Calculated properties

When the (101) surface of Ti4CO in I41md (ending in O over Ti and Ti2C) is calculated with DFT (r2SCAN), the work function is 3.80 eV.
When In5AsSb4 in I-4 is calculated with DFT (PBEsol), the bulk modulus is 45 GPa.
When Zn2CrWO6 in P21/c is calculated with hybrid DFT (HSE06), the largest sphere-integrated Cr moment magnitude is 2.52 μB and the largest sphere-integrated W moment magnitude is 0.44 μB.
When orthorhombic Ga5Bi in Cmmm is calculated with DFT (r2SCAN), the calculated energy gap including spin-orbit interaction is 0.00 eV.